At the r²SCAN level, the (20-1) surface of V6O13 [C2/m] (ending in half a plane of O over V) shows a surface energy of 0.90 J/m².
According to r2SCAN+rVV10, orthorhombic TmTh<sub>2</sub>Pt<sub>2</sub>AgSn<sub>3</sub> [Amm2] has a volume of 23.1 Å³ per atom.
At the HSE06+SOC level, the junction between Zn<sub>0.8125</sub>Cd<sub>0.1875</sub>S<sub>0.625</sub>Te<sub>0.375</sub> and ZnSe, coherently strained to (110)-oriented GaAs shows an electron barrier from the first layer into the second of 0.005 eV, a hole barrier from the first layer into the second of 0.439 eV, a calculated first layer's gap of 1.874 eV and a calculated second layer's gap of 2.318 eV.
At the r²SCAN level, rhombohedral La<sub>2</sub>Pd<sub>17</sub> [R-3m] shows an electrons per atom (filled shells, La 5d) of 1.8, a band centre from the Fermi level (filled shells, La 5d) of -2.64 eV, an electrons per atom (filled shells, La 4f) of 0.2, a band centre from the Fermi level (filled shells, La 4f) of -1.91 eV, an electrons per atom (filled shells, Pd 4d) of 9.3 and a band centre from the Fermi level (filled shells, Pd 4d) of -2.53 eV.
At the r²SCAN level, tetragonal In<sub>2</sub>Ga [I4/mcm] shows a permittivity at 633 nm (ε1) of -42 and a permittivity at 633 nm (ε2) of 20.
At the r2SCAN+rVV10 level, the (011) surface plane of orthorhombic AgTaWO<sub>6</sub> [Ima2] (remark: perhaps lowered by a distortion) shows a surface energy of 0.99 J/m².
At the r²SCAN level, monoclinic Sc<sub>6</sub>SbSe<sub>2</sub>S<sub>3</sub> [C2/m] shows a unscreened plasma energy of free electrons of 3.27 eV, a least unscreened plasma energy over polarisations of 2.49 eV, a lowest plasmon of 18.53 eV, a plasmonic quality −ε1/ε2 at 633 nm of 0.22, a sunlight absorbed by an opaque piece of 50 % and a daylight through a 10 nm film of 52 %.
According to r2SCAN+SOC, tetragonal V<sub>2</sub>MoPd [P4/mmm] has a magnetic anisotropy constant of -0.28 MJ/m³ and a magnetic anisotropy energy of -0.051 meV per magnetic atom.